{"compound": "Ag1 Cu1 Te3 Ti1", "space_group": "#12", "system": "p-type carriers", "method": "HSE06 + SOC", "Seebeck coefficient α for a doping density of 1e+18/cm³ at 900 K [uV/K]": 75, "Seebeck coefficient α for a doping density of 1e+19/cm³ at 900 K [uV/K]": 171, "Seebeck coefficient α for a doping density of 1e+20/cm³ at 900 K [uV/K]": 252, "Seebeck coefficient α for a doping density of 1e+21/cm³ at 900 K [uV/K]": 101}
{"compound": "Ba2LaAuO6", "space_group": "Fm-3m", "system": "holes", "method": "r²SCAN + SOC", "Seebeck coefficient α for a doping density of 1e+18/cm³ at 900 K [uV/K]": 834, "Seebeck coefficient α for a doping density of 1e+19/cm³ at 900 K [uV/K]": 636, "Seebeck coefficient α for a doping density of 1e+20/cm³ at 900 K [uV/K]": 438, "Seebeck coefficient α for a doping density of 1e+21/cm³ at 900 K [uV/K]": 242}
{"compound": "Ba1 S6 Sr5", "space_group": "#12", "system": "free carriers (electrons)", "method": "r²SCAN + SOC", "Seebeck coefficient α for a doping density of 1e+18/cm³ at 900 K [uV/K]": -639, "Seebeck coefficient α for a doping density of 1e+19/cm³ at 900 K [uV/K]": -442, "Seebeck coefficient α for a doping density of 1e+20/cm³ at 900 K [uV/K]": -248, "Seebeck coefficient α for a doping density of 1e+21/cm³ at 900 K [uV/K]": -86}
{"compound": "LaAgOS", "space_group": "P4/nmm", "system": "holes", "method": "r²SCAN + SOC", "Seebeck coefficient α for a doping density of 1e+18/cm³ at 900 K [uV/K]": 711, "Seebeck coefficient α for a doping density of 1e+19/cm³ at 900 K [uV/K]": 513, "Seebeck coefficient α for a doping density of 1e+20/cm³ at 900 K [uV/K]": 318, "Seebeck coefficient α for a doping density of 1e+21/cm³ at 900 K [uV/K]": 141}
{"compound": "silver zinc phosphate", "space_group": "#14", "system": "p-type carriers", "method": "HSE06 + SOC", "Seebeck coefficient α for a doping density of 1e+18/cm³ at 900 K [uV/K]": 822, "Seebeck coefficient α for a doping density of 1e+19/cm³ at 900 K [uV/K]": 624, "Seebeck coefficient α for a doping density of 1e+20/cm³ at 900 K [uV/K]": 425, "Seebeck coefficient α for a doping density of 1e+21/cm³ at 900 K [uV/K]": 225}
{"compound": "Hf1 Mg1 Pt2 Sb2", "space_group": "#122", "system": "free carriers (electrons)", "method": "r²SCAN + SOC", "remark": "The undoped crystal's own electrons and holes change the coefficient by 10 μV/K or more up to 10¹⁸ per cm³ at 300 K, up to 10¹⁹ at 600 K and up to 10²⁰ at 900 K, and the second set's often at heavier doping and lower temperature too. Those values, of which some even have their sign reversed, hang on the gap, and on giving electrons and holes the same relaxation time. HSE06 gives these bands a gap of 0.07 eV", "Seebeck coefficient α for a doping density of 1e+18/cm³ at 900 K [uV/K]": 25, "Seebeck coefficient α for a doping density of 1e+19/cm³ at 900 K [uV/K]": -21, "Seebeck coefficient α for a doping density of 1e+20/cm³ at 900 K [uV/K]": -130}
{"compound": "AgInW2O8", "space_group": "P2/c", "system": "holes", "method": "HSE06 + SOC", "remark": "The holes are so heavy that they may hop rather than move in bands, which the calculation assumes", "Seebeck coefficient α for a doping density of 1e+18/cm³ at 900 K [uV/K]": 852, "Seebeck coefficient α for a doping density of 1e+19/cm³ at 900 K [uV/K]": 654, "Seebeck coefficient α for a doping density of 1e+20/cm³ at 900 K [uV/K]": 455, "Seebeck coefficient α for a doping density of 1e+21/cm³ at 900 K [uV/K]": 256}
{"compound": "potassium yttrium pyrophosphate", "space_group": "#63", "system": "free carriers (electrons)", "method": "HSE06 + SOC", "Seebeck coefficient α for a doping density of 1e+18/cm³ at 900 K [uV/K]": -551, "Seebeck coefficient α for a doping density of 1e+19/cm³ at 900 K [uV/K]": -354, "Seebeck coefficient α for a doping density of 1e+20/cm³ at 900 K [uV/K]": -168}